Simulation summary

[r2SCAN] Y3C2 in C2/m: unit-cell volume (Z = 4) = 410.8 Å³, volume per atom = 20.54 Å³